* cubic barium zinc iron oxide Ba2ZnFeO6 (Fm-3m): r2SCAN+U site-resolved magnetic moment (Fe) 2.72 μB, site-resolved magnetic moment (O) 0.16 μB
* orthorhombic indium vanadium oxide InV2O5 (Cmcm): r2SCAN+U site-resolved magnetic moment (V) 1.17 μB
* C20H20Cl4CuN14 (P-1): r2SCAN+rVV10 site-resolved magnetic moment (Cu) 0.59 μB
* AgCuSnF6 (P-31c): r2SCAN meta-GGA site-resolved magnetic moment (Cu) 0.06 μB
* orthorhombic cesium rubidium ruthenium fluoride CsRb2RuF6 (Pmmn): r2SCAN meta-GGA site-resolved magnetic moment (Ru) 0.65 μB
* rhombohedral Cu3FeCmTi3O12 (R-3): r2SCAN+U site-resolved magnetic moment (Cu) -0.68 μB, site-resolved magnetic moment (Fe) 4.00 μB, μCm 6.61 μB
* tetragonal iron gallium silicide Fe2GaSi (P4/mmm): r2SCAN meta-GGA site-resolved magnetic moment (Fe) 0.15 μB
* tetragonal silver copper manganese fluoride AgCuMnF6 (P42nm): r2SCAN+U site-resolved magnetic moment (Ag) -0.15 μB, site-resolved magnetic moment (Cu) -0.75 μB, site-resolved magnetic moment (Mn) 3.45 μB
* monoclinic Ce2(CN2)3 (C2/m): r2SCAN meta-GGA site-resolved magnetic moment (Ce) 0.95 μB
* Ag3UBr2F6 (C2/m): r2SCAN+U site-resolved magnetic moment (U) 0.88 μB
* monoclinic intermetallic Ni2RhCu (Cm): r2SCAN meta-GGA site-resolved magnetic moment (Rh) 0.65 μB, site-resolved magnetic moment (Cu) 0.05 μB
* cubic cesium lithium europium iodide Cs2LiEuI6 (Fm-3m): r2SCAN+rVV10 site-resolved magnetic moment (Eu) 6.46 μB, site-resolved magnetic moment (I) -0.06 μB
* monoclinic rubidium uranium molybdenum oxide Rb2U3MoO12 (C2/m): r2SCAN+U site-resolved magnetic moment (Mo) 1.03 μB
* cubic intermetallic Co2NbIn (Fm-3m): r2SCAN meta-GGA site-resolved magnetic moment (Co) 1.23 μB, site-resolved magnetic moment (Nb) -0.15 μB
* cubic chromium manganese iridium silicide CrMnIrSi (F-43m): r2SCAN meta-GGA site-resolved magnetic moment (Cr) -1.81 μB, site-resolved magnetic moment (Mn) 3.49 μB, site-resolved magnetic moment (Ir) 0.27 μB, site-resolved magnetic moment (Si) 0.05 μB
* Y4ZnTe (Pnma): r2SCAN meta-GGA site-resolved magnetic moment (Zn) 0.05 μB
* rhombohedral ordered Rb0.5K0.5VBr4 (R-3): r2SCAN+U+rVV10 site-resolved magnetic moment (V) 1.76 μB
* tetragonal intermetallic Ni4IrCu4 (I4/mmm): r2SCAN meta-GGA site-resolved magnetic moment (Ni) 0.49 μB, site-resolved magnetic moment (Ir) 0.51 μB
* EuCl4 (C2/m): r2SCAN+rVV10 site-resolved magnetic moment (Eu) 6.20 μB
* tetragonal francium tungsten fluoride Fr2WF6 (I4/mmm): r2SCAN+U site-resolved magnetic moment (W) 0.92 μB
* hexagonal EuCoOSe (P63mc): r2SCAN meta-GGA site-resolved magnetic moment (Eu) 6.47 μB, site-resolved magnetic moment (Co) -2.12 μB, site-resolved magnetic moment (O) -0.19 μB, site-resolved magnetic moment (Se) -0.13 μB
* CsMgUSe3 (P21/m): r2SCAN+rVV10 site-resolved magnetic moment (U) 2.66 μB
* hexagonal uranium vanadium antimonide U3VSb5 (P63/mcm): r2SCAN meta-GGA site-resolved magnetic moment (U) 2.48 μB, site-resolved magnetic moment (V) 2.24 μB
* tetragonal barium titanium copper arsenide BaTiCuAs2 (I-4m2): r2SCAN meta-GGA site-resolved magnetic moment (Ti) 0.61 μB